Calculated properties

Formula	Space group	Case	experiment	Method	Remark	Computed minimum direct band gap [eV]
tetragonal CdPbS2	No. 115	-	-	GLLB-SC	-	2.535
rhombohedral GeBi2Se2Te2	No. 160	2D slab, 1L nanosheet	-	LDA	doubtful: the gap is so narrow that the bands may be crossed or inverted	0.353
SrSbSe2F	-	2D slab	-	vdW-DF-C09	doubtful: the gap is so narrow that the bands may be crossed or inverted	0.120
In3P2As	I-4m2	-	-	r2SCAN	-	0.685
hexagonal YH2Cl	No. 191	-	-	PBE0	-	2.689
rhombohedral Li7SbO6	No. 146	+1.2% [1-100]/[11-20] shear strain	-	r2SCAN	-	4.487
tetragonal B2NP	No. 115	+1% strain along the [001] axis, no transverse cell relaxation	-	HSE06@PBE	-	1.413
rock-salt PbTe	No. 225	+2% strain along the [001] axis, no transverse cell relaxation	unstrained PbTe (rocksalt, Fm-3m): smallest direct gap = 0.32 eV (300 K)	GW (G0W0@PBE)	-	1.169
β-NaS	-	+1% strain along the [0001] axis, no transverse cell relaxation	-	HSE06	-	2.327
GaP	-	-	smallest direct gap = 2.78 eV (zincblende, 300 K)	LDA	-	2.021
cubic Rb2NaRhF6	No. 225	-	-	r2SCAN	-	2.556
AlSb	F-43m	+3% uniaxial strain along [001], other dimensions held	unstrained AlSb (zincblende, F-43m): smallest direct gap = 2.22 eV (298 K, electroreflectance)	GW (G0W0@PBE)	-	2.020